Calculated properties

Formula; Space group; System; Theory; Computed E_g^dir [eV]
SiGe; Pmma, orthorhombic; -1.5% biaxial strain in the (001) plane, other dimensions held; DFT-HSE06; 1.196
marcasite-type RuP2; Pnnm, orthorhombic; -; DFT (LDA); 0.965